Computed values

r2SCAN predicts that Pb2Ge(SeO3)4 [P21/c] has a CV at 50 K of 91 J/(mol K), a CV at 100 K of 180 J/(mol K), a CV at 200 K of 296 J/(mol K), a CV at 298 K of 363 J/(mol K), a CV at 600 K of 437 J/(mol K) and a CV at 1000 K of 460 J/(mol K).
r2SCAN gives Ti4NbC4 [I4/m] a CV at 50 K of 10.8 J/(mol K), a CV at 100 K of 47.7 J/(mol K), a CV at 200 K of 117.9 J/(mol K), a CV at 298 K of 160.2 J/(mol K), a CV at 600 K of 204.3 J/(mol K) and a CV at 1000 K of 216.9 J/(mol K).
r2SCAN+U predicts that BiMnSbO6 [P-31c] has a CV at 50 K of 28.8 J/(mol K), a CV at 100 K of 66.6 J/(mol K), a CV at 200 K of 130.5 J/(mol K), a CV at 298 K of 167.4 J/(mol K), a CV at 600 K of 207.0 J/(mol K) and a CV at 1000 K of 217.8 J/(mol K).
r2SCAN+rVV10 gives CsGdHgSe3 [Cmcm] a CV at 50 K of 80.4 J/(mol K), a CV at 100 K of 122.4 J/(mol K), a CV at 200 K of 141.6 J/(mol K), a CV at 298 K of 145.8 J/(mol K), a CV at 600 K of 148.8 J/(mol K) and a CV at 1000 K of 149.4 J/(mol K).
r2SCAN predicts that Bi6RuO12 [P-1] has a CV at 50 K of 110 J/(mol K), a CV at 100 K of 220 J/(mol K), a CV at 200 K of 348 J/(mol K), a CV at 298 K of 405 J/(mol K), a CV at 600 K of 454 J/(mol K) and a CV at 1000 K of 466 J/(mol K).
r2SCAN+U gives Zn3MnFe8O16 [P-4m2] a CV at 50 K of 56 J/(mol K), a CV at 100 K of 196 J/(mol K), a CV at 200 K of 426 J/(mol K), a CV at 298 K of 543 J/(mol K), a CV at 600 K of 652 J/(mol K) and a CV at 1000 K of 680 J/(mol K).
r2SCAN gives orthorhombic yttrium fluoride (YF3) a CV at 50 K of 10.4 J/(mol K), a CV at 100 K of 37.6 J/(mol K), a CV at 200 K of 72.0 J/(mol K), a CV at 298 K of 85.2 J/(mol K), a CV at 600 K of 95.6 J/(mol K) and a CV at 1000 K of 98.4 J/(mol K). In the lab, it shows a heat capacity of 22.759 cal/(mol K) (orthorhombic, 298 K).
r2SCAN predicts that MgAuGa [P-62m] has a CV at 50 K of 29.1 J/(mol K), a CV at 100 K of 53.1 J/(mol K), a CV at 200 K of 67.8 J/(mol K), a CV at 298 K of 71.7 J/(mol K), a CV at 600 K of 74.1 J/(mol K) and a CV at 1000 K of 74.4 J/(mol K).
r2SCAN+rVV10 predicts that SnP2Se3S3 [R3] has a CV at 50 K of 63.9 J/(mol K), a CV at 100 K of 121.5 J/(mol K), a CV at 200 K of 175.5 J/(mol K), a CV at 298 K of 197.1 J/(mol K), a CV at 600 K of 216.9 J/(mol K) and a CV at 1000 K of 221.4 J/(mol K).
r2SCAN predicts that NaSr3RhO6 [R-3c] has a CV at 50 K of 38 J/(mol K), a CV at 100 K of 108 J/(mol K), a CV at 200 K of 192 J/(mol K), a CV at 298 K of 230 J/(mol K), a CV at 600 K of 262 J/(mol K) and a CV at 1000 K of 270 J/(mol K).
r2SCAN predicts that LaCr2Al20 [Fd-3m] has a CV at 50 K of 80 J/(mol K), a CV at 100 K of 260 J/(mol K), a CV at 200 K of 448 J/(mol K), a CV at 298 K of 511 J/(mol K), a CV at 600 K of 557 J/(mol K) and a CV at 1000 K of 568 J/(mol K).
r2SCAN gives Ti2Se [Pnma] a CV at 50 K of 11.1 J/(mol K), a CV at 100 K of 37.8 J/(mol K), a CV at 200 K of 61.5 J/(mol K), a CV at 298 K of 68.4 J/(mol K), a CV at 600 K of 73.2 J/(mol K) and a CV at 1000 K of 74.1 J/(mol K).
r2SCAN predicts that tetragonal sodium alanate (NaAlH4) has a CV at 50 K of 15.6 J/(mol K), a CV at 100 K of 36.0 J/(mol K), a CV at 200 K of 58.8 J/(mol K), a CV at 298 K of 76.8 J/(mol K), a CV at 600 K of 111.0 J/(mol K) and a CV at 1000 K of 130.8 J/(mol K). In experiments on NaAlH4 (I41/a), the heat capacity is 85.5 J/(mol K).
r2SCAN gives La2MgHfO6 [P21/c] a CV at 50 K of 36 J/(mol K), a CV at 100 K of 91 J/(mol K), a CV at 200 K of 166 J/(mol K), a CV at 298 K of 202 J/(mol K), a CV at 600 K of 235 J/(mol K) and a CV at 1000 K of 244 J/(mol K).
r2SCAN predicts that Ti(AsO4)F [C2/c] has a CV at 50 K of 18.2 J/(mol K), a CV at 100 K of 51.8 J/(mol K), a CV at 200 K of 100.1 J/(mol K), a CV at 298 K of 126.7 J/(mol K), a CV at 600 K of 158.2 J/(mol K) and a CV at 1000 K of 168.0 J/(mol K).
r2SCAN gives ZrGa2 [Cmmm] a CV at 50 K of 21.3 J/(mol K), a CV at 100 K of 49.5 J/(mol K), a CV at 200 K of 66.6 J/(mol K), a CV at 298 K of 71.1 J/(mol K), a CV at 600 K of 73.8 J/(mol K) and a CV at 1000 K of 74.4 J/(mol K).
r2SCAN predicts that MgHg2 [I4/mmm] has a CV at 50 K of 46.2 J/(mol K), a CV at 100 K of 63.3 J/(mol K), a CV at 200 K of 71.4 J/(mol K), a CV at 298 K of 73.2 J/(mol K), a CV at 600 K of 74.4 J/(mol K) and a CV at 1000 K of 74.7 J/(mol K).
r2SCAN gives Gd6OsO12 [R-3] a CV at 50 K of 76 J/(mol K), a CV at 100 K of 179 J/(mol K), a CV at 200 K of 317 J/(mol K), a CV at 298 K of 384 J/(mol K), a CV at 600 K of 448 J/(mol K) and a CV at 1000 K of 464 J/(mol K).
r2SCAN+rVV10 predicts that Ba4SnTe5 [I4] has a CV at 50 K of 162 J/(mol K), a CV at 100 K of 221 J/(mol K), a CV at 200 K of 242 J/(mol K), a CV at 298 K of 246 J/(mol K), a CV at 600 K of 249 J/(mol K) and a CV at 1000 K of 249 J/(mol K).
r2SCAN predicts that Lu2CdS4 [Fd-3m] has a CV at 50 K of 51.1 J/(mol K), a CV at 100 K of 102.2 J/(mol K), a CV at 200 K of 147.7 J/(mol K), a CV at 298 K of 161.7 J/(mol K), a CV at 600 K of 171.5 J/(mol K) and a CV at 1000 K of 173.6 J/(mol K).
r2SCAN predicts that SrMgGe2O6 [C2/c] has a CV at 50 K of 25 J/(mol K), a CV at 100 K of 75 J/(mol K), a CV at 200 K of 147 J/(mol K), a CV at 298 K of 185 J/(mol K), a CV at 600 K of 228 J/(mol K) and a CV at 1000 K of 241 J/(mol K).
r2SCAN+rVV10 predicts that Rb2PbPuSe4 [P2/m] has a CV at 50 K of 110.4 J/(mol K), a CV at 100 K of 167.2 J/(mol K), a CV at 200 K of 190.4 J/(mol K), a CV at 298 K of 195.2 J/(mol K), a CV at 600 K of 198.4 J/(mol K) and a CV at 1000 K of 199.2 J/(mol K).
r2SCAN gives FrLaF4 [Pnma] a CV at 50 K of 41.4 J/(mol K), a CV at 100 K of 85.8 J/(mol K), a CV at 200 K of 125.4 J/(mol K), a CV at 298 K of 137.4 J/(mol K), a CV at 600 K of 146.4 J/(mol K) and a CV at 1000 K of 148.8 J/(mol K).
r2SCAN+rVV10 predicts that MgInAlTe4 [I-4] has a CV at 50 K of 75.6 J/(mol K), a CV at 100 K of 121.1 J/(mol K), a CV at 200 K of 155.4 J/(mol K), a CV at 298 K of 165.2 J/(mol K), a CV at 600 K of 172.2 J/(mol K) and a CV at 1000 K of 173.6 J/(mol K).
r2SCAN+rVV10 gives In4AsP3 [P-43m] a CV at 50 K of 62.4 J/(mol K), a CV at 100 K of 113.6 J/(mol K), a CV at 200 K of 165.6 J/(mol K), a CV at 298 K of 182.4 J/(mol K), a CV at 600 K of 195.2 J/(mol K) and a CV at 1000 K of 197.6 J/(mol K).
r2SCAN gives TaPt2 [Cmcm] a CV at 50 K of 34.2 J/(mol K), a CV at 100 K of 59.1 J/(mol K), a CV at 200 K of 70.2 J/(mol K), a CV at 298 K of 72.6 J/(mol K), a CV at 600 K of 74.4 J/(mol K) and a CV at 1000 K of 74.7 J/(mol K).
r2SCAN gives Heusler Cu2TiIn a CV at 50 K of 31.2 J/(mol K), a CV at 100 K of 67.2 J/(mol K), a CV at 200 K of 89.2 J/(mol K), a CV at 298 K of 94.8 J/(mol K), a CV at 600 K of 98.4 J/(mol K) and a CV at 1000 K of 99.2 J/(mol K).
r2SCAN gives C36 HfZn2 [P63/mmc] a CV at 50 K of 25.8 J/(mol K), a CV at 100 K of 53.7 J/(mol K), a CV at 200 K of 68.4 J/(mol K), a CV at 298 K of 71.7 J/(mol K), a CV at 600 K of 74.1 J/(mol K) and a CV at 1000 K of 74.7 J/(mol K).
r2SCAN predicts that Sr2YMnS5 [Cmc2_1] has a CV at 50 K of 65.7 J/(mol K), a CV at 100 K of 137.7 J/(mol K), a CV at 200 K of 193.5 J/(mol K), a CV at 298 K of 208.8 J/(mol K), a CV at 600 K of 220.5 J/(mol K) and a CV at 1000 K of 223.2 J/(mol K).
r2SCAN gives Pb2OClF [Cmme] a CV at 50 K of 49.5 J/(mol K), a CV at 100 K of 82.0 J/(mol K), a CV at 200 K of 107.0 J/(mol K), a CV at 298 K of 115.5 J/(mol K), a CV at 600 K of 122.5 J/(mol K) and a CV at 1000 K of 124.0 J/(mol K).
r2SCAN gives ZnInF6 [R-3] a CV at 50 K of 38.4 J/(mol K), a CV at 100 K of 92.0 J/(mol K), a CV at 200 K of 149.6 J/(mol K), a CV at 298 K of 172.8 J/(mol K), a CV at 600 K of 192.0 J/(mol K) and a CV at 1000 K of 196.8 J/(mol K).
r2SCAN gives BiTiRuO6 [P312] a CV at 50 K of 33.3 J/(mol K), a CV at 100 K of 73.8 J/(mol K), a CV at 200 K of 138.6 J/(mol K), a CV at 298 K of 174.6 J/(mol K), a CV at 600 K of 209.7 J/(mol K) and a CV at 1000 K of 218.7 J/(mol K).